DFT results

the Boltzmann equation for a metal (r²SCAN, scaled by Ziman's formula, with PBEsol's spin-orbit correction) predicts that YbHg$_{2}$ in P6/mmm has a phonon-limited resistivity at 77 K by Ziman's formula in r2SCAN, with any correction for spin-orbit coupling of 6.15 μΩ cm. the Boltzmann equation for a metal (r²SCAN, scaled by Ziman's formula, with PBEsol's spin-orbit correction) gives Ta$_{2}$NbAu$_{2}$ in I4/mmm a phonon-limited resistivity at 77 K by Ziman's formula in r2SCAN, with any correction for spin-orbit coupling of 6.05 μΩ cm.